barytocalcite barium calcium carbonate
functional: r2SCAN
crystal density: 3.70 g/cc
formation energy with respect to competing phases: -3 meV atom⁻¹
cohesive energy: 6.08 eV/atom
lab value: density = 3.72 g/cm³ (barytocalcite, X-ray density, X-ray cell)

monoclinic GaN2Sc (Cm)
functional: PBEsol
bulk elastic modulus: 155 GPa